First-principles data

Compound	Space group	Method	Result
MgRh₃In₃	R-3m, #166	r²SCAN	volume of the conventional unit cell (hexagonal axes) 378.4 Å³; number of formula units Z 3
GeNb₂SiSb₂	P-4m2, #115	r2SCAN+D3(BJ)	volume of the conventional unit cell 110.2 Å³; number of atoms in the cell 6; volume per atom 18.36 Å³
KZn₄P₃	R-3m, #166	PBE	volume of the conventional unit cell (hexagonal axes, Z = 3) 491.5 Å³
HfZr₂VN₄	Pmm2, #25	PBE	volume of the conventional unit cell 90.89 Å³; number of formula units Z 1; volume per atom 11.36 Å³
cubic BP	-	PBEsol	volume of the conventional unit cell 92.41 Å³; number of atoms in the cell 8
Ti6ZnSi	Pm-3	PBEsol	volume of the conventional unit cell (8 atoms) 122.3 Å³
Co₅Si	P2/m, #10	r²SCAN	volume of the conventional unit cell (Z = 1) 65.16 Å³
tetragonal Cr₂B	-	PBEsol	volume of the conventional unit cell 109.4 Å³; number of atoms in the cell 12; volume per atom 9.117 Å³
LaIrSiN	P4/nmm, #129	MACE-MPA-0 (machine-learned potential)	volume of the conventional unit cell 134.0 Å³; number of atoms in the cell 8; volume per atom 16.75 Å³
TaRh	Pmma, #51	HSEsol	volume of the conventional unit cell (12 atoms) 182.5 Å³
Sr₃CoTaO₇	Aea2, #41	PBE+U	volume of the conventional unit cell (Z = 4) 673.9 Å³
IrRu	C2/m, #12	vdW-DF-C09	volume of the conventional unit cell 110.1 Å³; number of atoms in the cell 8; volume per atom 13.77 Å³